Y7CaB16 in No. 191 | r2SCAN meta-GGA | magnetic moment: 0.00 μB/formula unit